Within r2SCAN, Hg3ZnS4 in I-42m (temperature: 300) is found to have a c-axis κ_lat at room temperature from first-principles Boltzmann transport (r²SCAN) of 0.55 W m-1 K-1. KAl₃GeSb₂ in Pnnm, no. 58 (temperature: 300) was studied in r2SCAN, where its c-axis κ_lat at room temperature from first-principles Boltzmann transport (r²SCAN) equals 8.53 W m-1 K-1. CsInTe₂ (cesium indium telluride) in I4/mcm, no. 140 (temperature: 300) was studied in r²SCAN+rVV10, where its c-axis κ_lat at room temperature from first-principles Boltzmann transport (r²SCAN) equals 2.08 W m-1 K-1. Within r²SCAN+rVV10, SnGeSe₂ in P2₁/c, no. 14 (temperature: 300) is found to have a c-axis κ_lat at room temperature from first-principles Boltzmann transport (r²SCAN) of 1.93 W m-1 K-1.